Computed values

Formula & Space group & Case & expt. & Theory & Result \\
\hline
rhombohedral BaTiO3 & R3m & at 300 K & BaTiO3 (P4mm): thermal conductivity = 0.048 W/(cm K) (polycrystal, 300 K) & r2SCAN & lattice thermal conductivity (k$_{L}$) 7.3 W/(m K); κ$_{L}$ (isotopically pure) 7.4 W/(m K); polycrystalline lattice thermal conductivity (100 nm grain size) 5.1 W/(m K); phononic thermal diffusivity 2.9 mm²/s; C$_{V}$ 2.56 MJ/(m³ K); C$_{v}$-weighted anharmonic phonon linewidth as % of frequency 2.5 \\
UGdH$_{2}$I$_{4}$ & P$\bar{6}$m2 & calculated at 300 K & - & r²SCAN+rVV10 & a-axis phonon thermal conductivity κ$_{ph}$ 7.9 W/(m K); κ$_{L}$,b 7.9 W/(m K); c-axis phonon thermal conductivity k$_{ph}$ 0.77 W/(m K) \\